Calculated properties

crystal & theory & remark & result \\
\hline
Hg0.0625Zn0.9375Se0.0625Te0.9375/CdSe on InP(110) & HSE06 + spin-orbit coupling & - & band offset CBM(CdSe) − CBM(Hg$_{0.0625}$Zn$_{0.9375}$Se$_{0.0625}$Te$_{0.9375}$) -1.261 eV; band offset VBM(Hg$_{0.0625}$Zn$_{0.9375}$Se$_{0.0625}$Te$_{0.9375}$) − VBM(CdSe) 0.838 eV; calculated energy gap of Hg$_{0.0625}$Zn$_{0.9375}$Se$_{0.0625}$Te$_{0.9375}$ 1.719 eV; calculated energy gap of CdSe 1.296 eV \\
junction between Sr$_{0.5}$Pb$_{0.5}$SnO$_3$ and Ba$_{0.5}$Ca$_{0.5}$SnO$_3$, strained to Sr$_{0.5}$Pb$_{0.5}$SnO$_3$ (001) & a dielectric-dependent hybrid + spin-orbit coupling & this method failed a lab check: barrier for electrons & band offset CBM(Ba$_{0.5}$Ca$_{0.5}$SnO$_3$) − CBM(Sr$_{0.5}$Pb$_{0.5}$SnO$_3$) -0.505 eV \\
junction between In$_{0.3125}$Ga$_{0.6875}$As$_{0.8125}$Sb$_{0.1875}$ and AlAsSb (Sb content 75%), strained to InP (001) & HSE06 + spin-orbit coupling & - & band offset CBM(AlAs$_{0.25}$Sb$_{0.75}$) − CBM(In$_{0.3125}$Ga$_{0.6875}$As$_{0.8125}$Sb$_{0.1875}$) 0.765 eV; band offset VBM(In$_{0.3125}$Ga$_{0.6875}$As$_{0.8125}$Sb$_{0.1875}$) − VBM(AlAs$_{0.25}$Sb$_{0.75}$) -0.0147 eV; calculated energy gap of In$_{0.3125}$Ga$_{0.6875}$As$_{0.8125}$Sb$_{0.1875}$ 0.513 eV; calculated energy gap of AlAs$_{0.25}$Sb$_{0.75}$ 1.26 eV \\
Si0.75Ge0.25/Si0.9375Ge0.03125Sn0.03125 on Si0.75Ge0.25(001) & HSE06 + spin-orbit coupling & - & band offset CBM(Si$_{0.9375}$Ge$_{0.03125}$Sn$_{0.03125}$) − CBM(Si$_{0.75}$Ge$_{0.25}$) -0.110 eV; band offset VBM(Si$_{0.75}$Ge$_{0.25}$) − VBM(Si$_{0.9375}$Ge$_{0.03125}$Sn$_{0.03125}$) 0.0739 eV; calculated energy gap of Si$_{0.75}$Ge$_{0.25}$ 1.02 eV; calculated energy gap of Si$_{0.9375}$Ge$_{0.03125}$Sn$_{0.03125}$ 0.985 eV \\
junction between CdS and HgCdS (Hg content 68.75%), strained to InP (001) & HSE06 + spin-orbit coupling & - & band offset CBM(Hg$_{0.6875}$Cd$_{0.3125}$S) − CBM(CdS) -0.805 eV; band offset VBM(CdS) − VBM(Hg$_{0.6875}$Cd$_{0.3125}$S) -0.474 eV; calculated energy gap of CdS 2.092 eV; calculated energy gap of Hg$_{0.6875}$Cd$_{0.3125}$S 0.813 eV \\
junction between β-Al1.25In0.25Ga0.5O3 and β-(Al0.75Ga0.25)2O3, strained to β-(Al0.75Ga0.25)2O3 (−201) & a dielectric-dependent hybrid + spin-orbit coupling & - & band offset CBM(β-(Al0.75Ga0.25)2O3) − CBM(β-Al1.25In0.25Ga0.5O3) 0.589 eV; calculated energy gap of β-Al$_{1.25}$In$_{0.25}$Ga$_{0.5}$O$_3$ 6.076 eV; calculated energy gap of β-(Al0.75Ga0.25)2O3 7.043 eV \\
junction between InGaP (In content 87.5%) and CdS, strained to In$_{0.875}$Ga$_{0.125}$P (110) & HSE06 + spin-orbit coupling & this method failed a lab check: barrier for electrons & band offset CBM(CdS) − CBM(In$_{0.875}$Ga$_{0.125}$P) -0.242 eV \\
junction between Zn$_{0.5625}$Mg$_{0.4375}$S$_{0.6875}$Te$_{0.3125}$ and Zn$_{0.4375}$Mg$_{0.5625}$S$_{0.375}$Se$_{0.625}$, strained to ZnSe (110) & HSE06 + spin-orbit coupling & - & band offset CBM(Zn$_{0.4375}$Mg$_{0.5625}$S$_{0.375}$Se$_{0.625}$) − CBM(Zn$_{0.5625}$Mg$_{0.4375}$S$_{0.6875}$Te$_{0.3125}$) 0.058 eV; band offset VBM(Zn$_{0.5625}$Mg$_{0.4375}$S$_{0.6875}$Te$_{0.3125}$) − VBM(Zn$_{0.4375}$Mg$_{0.5625}$S$_{0.375}$Se$_{0.625}$) 0.767 eV; calculated energy gap of Zn$_{0.5625}$Mg$_{0.4375}$S$_{0.6875}$Te$_{0.3125}$ 2.349 eV; calculated energy gap of Zn$_{0.4375}$Mg$_{0.5625}$S$_{0.375}$Se$_{0.625}$ 3.174 eV \\
junction between Hg$_{0.1875}$Cd$_{0.8125}$S$_{0.625}$Se$_{0.375}$ and CdSSe (Se content 93.75%), strained to ZnTe (001) & HSE06 + spin-orbit coupling & - & band offset CBM(CdS$_{0.0625}$Se$_{0.9375}$) − CBM(Hg$_{0.1875}$Cd$_{0.8125}$S$_{0.625}$Se$_{0.375}$) 0.160 eV; band offset VBM(Hg$_{0.1875}$Cd$_{0.8125}$S$_{0.625}$Se$_{0.375}$) − VBM(CdS$_{0.0625}$Se$_{0.9375}$) -0.076 eV; calculated energy gap of Hg$_{0.1875}$Cd$_{0.8125}$S$_{0.625}$Se$_{0.375}$ 1.329 eV; calculated energy gap of CdS$_{0.0625}$Se$_{0.9375}$ 1.413 eV \\
junction between Ge and AlGaAs (Al content 81.25%), strained to Ge (110) & HSE06 + spin-orbit coupling & this method failed a lab check: barrier for electrons & band offset CBM(Al$_{0.8125}$Ga$_{0.1875}$As) − CBM(Ge) 0.112 eV \\
junction between AlGaSb (Al content 18.75%) and Al$_{0.5625}$Ga$_{0.4375}$As$_{0.4375}$Sb$_{0.5625}$, strained to GaSb (001) & HSE06 + spin-orbit coupling & - & band offset CBM(Al$_{0.5625}$Ga$_{0.4375}$As$_{0.4375}$Sb$_{0.5625}$) − CBM(Al$_{0.1875}$Ga$_{0.8125}$Sb) -0.0170 eV; band offset VBM(Al$_{0.1875}$Ga$_{0.8125}$Sb) − VBM(Al$_{0.5625}$Ga$_{0.4375}$As$_{0.4375}$Sb$_{0.5625}$) 0.274 eV; calculated energy gap of Al$_{0.1875}$Ga$_{0.8125}$Sb 0.800 eV; calculated energy gap of Al$_{0.5625}$Ga$_{0.4375}$As$_{0.4375}$Sb$_{0.5625}$ 1.06 eV \\
Zn0.0625Cd0.9375Se/Zn0.4375Cd0.5625S0.5Te0.5 on ZnS0.3125Te0.6875(001) & HSE06 + spin-orbit coupling & - & band offset CBM(Zn$_{0.4375}$Cd$_{0.5625}$S$_{0.5}$Te$_{0.5}$) − CBM(Zn$_{0.0625}$Cd$_{0.9375}$Se) 0.586 eV; band offset VBM(Zn$_{0.0625}$Cd$_{0.9375}$Se) − VBM(Zn$_{0.4375}$Cd$_{0.5625}$S$_{0.5}$Te$_{0.5}$) -0.419 eV; calculated energy gap of Zn$_{0.0625}$Cd$_{0.9375}$Se 1.347 eV; calculated energy gap of Zn$_{0.4375}$Cd$_{0.5625}$S$_{0.5}$Te$_{0.5}$ 1.514 eV \\
MgS/MgS0.875Te0.125 on GaAs(110) & HSE06 + spin-orbit coupling & - & band offset CBM(MgS$_{0.875}$Te$_{0.125}$) − CBM(MgS) -0.049 eV; band offset VBM(MgS) − VBM(MgS$_{0.875}$Te$_{0.125}$) -1.044 eV; calculated energy gap of MgS 4.532 eV; calculated energy gap of MgS$_{0.875}$Te$_{0.125}$ 3.440 eV \\
Al0.8125Ga0.1875N/GaN on Al0.5Ga0.5N(0001) & HSE06 + spin-orbit coupling & - & band offset CBM(GaN) − CBM(Al$_{0.8125}$Ga$_{0.1875}$N) -1.04 eV; calculated energy gap of Al$_{0.8125}$Ga$_{0.1875}$N 4.93 eV; calculated energy gap of GaN 3.29 eV \\
junction between In$_{0.125}$Al$_{0.625}$Ga$_{0.25}$N and InGaN (In content 25%), strained to GaN (0001) & HSE06 + spin-orbit coupling & - & band offset CBM(In$_{0.25}$Ga$_{0.75}$N) − CBM(In$_{0.125}$Al$_{0.625}$Ga$_{0.25}$N) -1.004 eV; calculated energy gap of In$_{0.125}$Al$_{0.625}$Ga$_{0.25}$N 3.817 eV; calculated energy gap of In$_{0.25}$Ga$_{0.75}$N 2.295 eV \\
junction between InAlN (In content 6.25%) and AlGaN (Al content 50%), strained to GaN (0001) & HSE06 + spin-orbit coupling & - & band offset CBM(Al$_{0.5}$Ga$_{0.5}$N) − CBM(In$_{0.0625}$Al$_{0.9375}$N) -0.390 eV; calculated energy gap of In$_{0.0625}$Al$_{0.9375}$N 4.718 eV; calculated energy gap of Al$_{0.5}$Ga$_{0.5}$N 4.121 eV \\
PbTiO3/LaGaO3 on LaGaO3(001) & a dielectric-dependent hybrid + spin-orbit coupling & this method failed a lab check: barrier for electrons & band offset CBM(LaGaO$_3$) − CBM(PbTiO$_3$) 2.230 eV \\
junction between InP and Cd$_{0.1875}$Mg$_{0.8125}$S$_{0.125}$Se$_{0.875}$, strained to InP (110) & HSE06 + spin-orbit coupling & this method failed a lab check: barrier for electrons & band offset CBM(Cd$_{0.1875}$Mg$_{0.8125}$S$_{0.125}$Se$_{0.875}$) − CBM(InP) 0.495 eV \\
Hg0.125Zn0.875Te/Zn0.1875Cd0.8125S0.4375Te0.5625 on GaSb(001) & HSE06 + spin-orbit coupling & - & band offset CBM(Zn$_{0.1875}$Cd$_{0.8125}$S$_{0.4375}$Te$_{0.5625}$) − CBM(Hg$_{0.125}$Zn$_{0.875}$Te) -0.635 eV; band offset VBM(Hg$_{0.125}$Zn$_{0.875}$Te) − VBM(Zn$_{0.1875}$Cd$_{0.8125}$S$_{0.4375}$Te$_{0.5625}$) 0.377 eV; calculated energy gap of Hg$_{0.125}$Zn$_{0.875}$Te 1.595 eV; calculated energy gap of Zn$_{0.1875}$Cd$_{0.8125}$S$_{0.4375}$Te$_{0.5625}$ 1.337 eV \\
Ba0.5Pb0.5Hf0.75Sn0.25O3/Sr0.5Pb0.5SnO3 on NdScO3(001) & a dielectric-dependent hybrid + spin-orbit coupling & this method failed a lab check: barrier for electrons & band offset CBM(Sr$_{0.5}$Pb$_{0.5}$SnO$_3$) − CBM(Ba$_{0.5}$Pb$_{0.5}$Hf$_{0.75}$Sn$_{0.25}$O$_3$) -0.724 eV \\
PbTiO3/SrZr0.75Sn0.25O3 on KTaO3(001) & a dielectric-dependent hybrid + spin-orbit coupling & this method failed a lab check: barrier for electrons & band offset CBM(SrZr$_{0.75}$Sn$_{0.25}$O$_3$) − CBM(PbTiO$_3$) 2.401 eV \\
Zn0.1875Cd0.8125Se/Cd0.5Mg0.5S0.25Se0.5Te0.25 on GaSb(001) & HSE06 + spin-orbit coupling & - & band offset CBM(Cd$_{0.5}$Mg$_{0.5}$S$_{0.25}$Se$_{0.5}$Te$_{0.25}$) − CBM(Zn$_{0.1875}$Cd$_{0.8125}$Se) 0.557 eV; band offset VBM(Zn$_{0.1875}$Cd$_{0.8125}$Se) − VBM(Cd$_{0.5}$Mg$_{0.5}$S$_{0.25}$Se$_{0.5}$Te$_{0.25}$) 0.00149 eV; calculated energy gap of Zn$_{0.1875}$Cd$_{0.8125}$Se 1.44 eV; calculated energy gap of Cd$_{0.5}$Mg$_{0.5}$S$_{0.25}$Se$_{0.5}$Te$_{0.25}$ 2.00 eV \\
junction between AlAsP (P content 50%) and GaAs, strained to GaAs (001) & HSE06 + spin-orbit coupling & - & band offset CBM(GaAs) − CBM(AlAs$_{0.5}$P$_{0.5}$) 0.136 eV; band offset VBM(AlAs$_{0.5}$P$_{0.5}$) − VBM(GaAs) -0.755 eV; calculated energy gap of AlAs$_{0.5}$P$_{0.5}$ 1.923 eV; calculated energy gap of GaAs 1.304 eV \\
junction between β-(Al$_{0.375}$Ga$_{0.625}$)$_2$O$_3$ and β-Al$_{1.5}$In$_{0.25}$Ga$_{0.25}$O$_3$, strained to β-Ga$_2$O$_3$ (−201) & a dielectric-dependent hybrid + spin-orbit coupling & - & band offset CBM(β-Al1.5In0.25Ga0.25O3) − CBM(β-(Al0.375Ga0.625)2O3) 0.444 eV; calculated energy gap of β-(Al0.375Ga0.625)2O3 5.73 eV; calculated energy gap of β-Al$_{1.5}$In$_{0.25}$Ga$_{0.25}$O$_3$ 6.25 eV \\